DFT results

We ran r2SCAN on tetragonal ZnIr5V4 (space group P4/mmm) (remark: metallic, and in good metals electrons carry most of the heat) and found that its K/G is 2.06, its P-wave velocity VP is 5.36 km s⁻¹, its vt is 2.91 km s⁻¹, its average acoustic velocity is 3.24 km s⁻¹, its Debye temperature TD is 403 K and its amorphous limit of the lattice thermal conductivity is 1.1 W/m·K.
We ran r²SCAN with HSE06 band edges on S on O's site in Li4UO5 (space group I4/m) (site 8h at 0.09 0.71 0, in the growth that favours it most) and found that its formation energy at the VBM for charge state +3 is -0.48 eV, its formation energy at the VBM for charge state +2 is -0.14 eV, its formation energy at the VBM for charge state +1 is 0.58 eV and its formation energy at the VBM for charge state 0 is 1.57 eV.
We ran r2SCAN on FeRh3Al4 (space group P4/mmm) and found that its product of resistivity and electron mean free path along the least favourable axis is 26.7 ×10⁻¹⁶ Ω m² and its spin polarization of the current is 13 %.
We ran r²SCAN+U+rVV10 on CuPO3F·2H2O (space group P21/c) and found that its maximum spin moment within an atomic sphere is 0.76 μ_B and its altermagnetic stabilisation energy, min E_other − min EAM is -3.0 meV per magnetic atom.